- Hf6N15Sc8Zn (C2/m): r2SCAN width of the clear window above the lowest plasmon 0.79 eV, width of the hyperbolic range of photon energy 0.00 eV, chroma C* 55, lightness L* 37, redness a* 52, yellowness b* -17